Crystal, Space group, Functional, Energy above hull [meV/atom], Cohesive energy [eV/atom], Density [g/cm³], Formation energy with spin-orbit coupling [eV/atom]
monoclinic Sr2CePtO6, "P2_1/c, No. 14", r2SCAN meta-GGA, 0.0, 5.64, 7.13, -2.626